At the r²SCAN level, NaCu3S3 [P-31m, trigonal] shows a shear modulus of 19 GPa and a Young's modulus of 50 GPa.

According to PET-OMat-S (machine-learned potential), LuZr3Al8 [P3m1, trigonal] has a shear modulus (Hill average) of 80.19 GPa, a Young's modulus (Hill average) of 191.7 GPa, an elastic constant C11 of 220.1 GPa, an elastic constant C12 of 44.98 GPa, an elastic constant C13 of 55.07 GPa and an elastic constant C33 of 192.7 GPa.

At the HSE06 level, CdMnCrS4 [Imma, orthorhombic] shows a computed band gap of 0.00 eV.

At the HSE06 level, a native O interstitial (O_i) in OI-hafnium oxide (remark: further charges may be stable) shows a transition level above valence band (+2/0) of 0.95 eV, a transition level below conduction band (+2/0) of 5.02 eV, a transition level above valence band (0/-2) of 2.55 eV and a transition level below conduction band (0/-2) of 3.42 eV.

At the r²SCAN level, HfZrMnFe [F-43m, cubic] shows an absorption of a small sphere in water (400 to 700 nm) of 17 μm²/μm³ and an absorption of a small sphere in water (700 to 1350 nm) of 8.0 μm²/μm³.

According to r²SCAN+rVV10, a Mg2ZnSe6(100) slab [P21/c, monoclinic] (a different cut) has a surface energy of 0.46 J/m2.

At the r²SCAN, Reuss's bound at 300 K level, NiGeF6 [R-3, rhombohedral] shows a Reuss bulk modulus at 300 K by r2SCAN of 31.3 GPa.

At the r²SCAN level, YNiIn [P-62m, hexagonal] shows a nearest neighbours (Ni–In) of 2.66 Å and a nearest neighbours (Y–Ni) of 2.93 Å.

According to r²SCAN+rVV10, C18H14N2 [C2/c, monoclinic] has a mean Bader basin volume (C) of 10.7 Å³, a mean Bader basin volume (H) of 6.4 Å³ and a mean Bader basin volume (N) of 16.1 Å³.

At the r²SCAN+rVV10 level, BaSbO2I [Cmcm, orthorhombic] shows a field gradient Vzz (I) of 8.18 ×10²¹ V/m², a field gradient's asymmetry (I) of 0.28, a quadrupole coupling size (I) of 136 MHz and a highest NQR line (I) of 40.2 MHz.

At the r²SCAN+rVV10 level, PbZrBr6 [C2/m, monoclinic] shows an energy above hull of 33 meV/atom, a cohesive energy of 3.60 eV/atom, a density of 4.84 g/cm³ and a formation energy with spin-orbit coupling of -1.314 eV/atom.

According to r²SCAN, Ti6Ga2C [P4/mmm] has a plasma frequency of 2.67 eV, a rms Fermi velocity of 2.45 ×10⁵ m/s and a resistivity times mean free path of 17.6 ×10⁻¹⁶ Ω m².

According to optB88-vdW, a neutral Ge-on-Si antisite in La2Ru2GeSi [P4mm] (24-atom cell) has a density of states within about 0.4 eV of the Fermi level of 0.688 states/eV per atom.

According to r²SCAN+rVV10, HoRh(111) (Pm-3m) on top of GeSb2Te4(0001) (R-3m) (remark: this method failed a lab check: work of separation) has a work of separation of 1.91 J/m².

At the r²SCAN level, BaMgPtGa2 [Imm2, orthorhombic] shows a field gradient Vzz (Ba) of 7.82 ×10²¹ V/m², a field gradient's asymmetry (Ba) of 0.84, a quadrupole coupling size (Ba) of 44.6 MHz, a highest NQR line (Ba) of 24.8 MHz, a field gradient Vzz (Mg) of -1.28 ×10²¹ V/m² and a field gradient's asymmetry (Mg) of 0.61.

At the r²SCAN+rVV10 level, Pm-3m HoHg(110) on R-3m Sb2Te3(0001) (remark: this method failed a lab check: work of separation) shows a work of separation of 1.16 J/m².

According to r²SCAN+rVV10, Re(0001) on a Ta-terminated ε-Fe2N-structured Ta2N(0001) substrate has a work of separation of 6.04 J/m², a work of adhesion (at most twice the metal's surface energy) of 6.04 J/m², a contact angle of 28.0 degrees and a spacing of 2.19 Å.

At the r²SCAN+U level, knebelite (MnFeSiO4) shows an electron density of states mass of 1.3 m_e, an effective density of conduction states at 300 K of 3.6e+19 per cm³, a distance to the next conduction band of its spin of 0.17 eV, a hole mass of 15 m_e, a hole density of states mass of 14 m_e and an effective density of valence states at 300 K of 1.3e+21 per cm³.

According to r²SCAN, Fe6IrSi [P4/mmm, tetragonal] has a nearest neighbours (Fe–Fe) of 2.49 Å, a nearest neighbours (Fe–Si) of 2.49 Å and a nearest neighbours (Fe–Ir) of 2.52 Å.

According to r²SCAN, TiNbZn2 [P4/mmm, tetragonal] has a plasma frequency of 4.14 eV, a rms Fermi velocity of 4.16 ×10⁵ m/s, a resistivity times mean free path of 12.9 ×10⁻¹⁶ Ω m², a lowest plasma frequency of 3.13 eV, a highest plasma frequency of 4.57 eV and a resistivity times mean free path along best axis of 10.8 ×10⁻¹⁶ Ω m².

At the HSE06 with spin–orbit coupling level, holes in NbIrSi [Pnma, orthorhombic] shows a highest power factor over relaxation time (300 K) of 0.0012 ×10¹⁰ W/(m K² s), a highest power factor over relaxation time (600 K) of 0.038 ×10¹⁰ W/(m K² s) and a highest power factor over relaxation time (900 K) of 0.30 ×10¹⁰ W/(m K² s).

According to HSE06 with spin–orbit coupling, electrons in Ag3PSe4 [I-42m, tetragonal] has a Seebeck coefficient at 300 K (doping 1e+18 per cm³) of -248 μV/K, a Seebeck coefficient at 300 K (doping 1e+19 per cm³) of -93 μV/K and a Seebeck coefficient at 300 K (doping 1e+20 per cm³) of -26 μV/K.

At the PBEsol+DMFT level, VS [Pnma] (+0.8% uniaxial strain along [100]) shows a largest lasting moment of a d shell in the paramagnet of 0.463 μB, a largest instantaneous moment of a d shell of 1.907 μB and a mass enhancement of the quasiparticles of 1.559.

According to r²SCAN+U, Li6MgNiCr6O14 [R-3, rhombohedral] has a gain of a spin spiral over the lowest collinear order of 0.0 meV per magnetic atom, a twist of the spin spiral of 0 ° per nm and an angle from collinear of the spiral's nearest spins that turn of 0.00 °.

At the r²SCAN+rVV10 level, Ag6SeCl12 [R-3] shows a formation energy of -0.58 eV/atom.

According to r²SCAN, Zr3InC4 [Pm-3m, cubic] has a net magnetic moment of 0.00 μB/atom.

According to r²SCAN, VAgAu6 [P4/mmm, tetragonal] has a net magnetic moment of 0.00 μB/atom.

At the r²SCAN+U level, Mn(SO4)F [C2/c, monoclinic] shows a computed band gap of 0.24 eV.

According to r²SCAN, ScCo2RhC [P4/mmm, tetragonal] has an interband ε2 (0.5 eV) of 36, an interband ε2 (0.75 eV) of 29, an interband ε2 (1 eV) of 26, an interband ε2 (1.25 eV) of 28, an interband ε2 (1.5 eV) of 27 and an interband ε2 (2 eV) of 21.

According to r²SCAN with HSE06 band edges, C incorporated on the O sublattice (C_O) in In2O3 (indium oxide) [Pbcn, orthorhombic] (8d site (0.15, 0.39, 0.4), growth conditions most favorable to the defect) (remark: further charges may be stable) has a formation energy with Fermi level at valence band top (charge +4) of -5.17 eV, a formation energy with Fermi level at valence band top (charge +3) of -2.92 eV and a formation energy with Fermi level at valence band top (charge 0) of 4.32 eV.

At the r²SCAN level, Mg3Ti2Al18 [Fd-3m] (remark: without LO-TO splitting) shows a highest zone-center phonon frequency of 448 cm-1.

According to r²SCAN, CsRbBi2 [P21, monoclinic] has a volume of 49.6 Å³/atom.